- X1-erbium monosilicate (Er2SiO5): DFT-r2SCAN vibrational entropy S_vib at T = 50 K 11.2 J/(mol K), vibrational entropy S_vib at T = 100 K 40.0 J/(mol K), vibrational entropy S_vib at T = 200 K 100.8 J/(mol K), vibrational entropy S_vib at T = 298 K 152.0 J/(mol K), vibrational entropy S_vib at T = 600 K 267.2 J/(mol K), vibrational entropy S_vib at T = 1000 K 362.4 J/(mol K)
- B2 Ba2 Cl1 Ho1 O6 (No. 11): DFT-r2SCAN C_v(50 K) 60 J/(mol K), C_v(100 K) 122 J/(mol K), C_v(200 K) 182 J/(mol K), C_v(298 K) 215 J/(mol K), C_v(600 K) 264 J/(mol K), C_v(1000 K) 284 J/(mol K)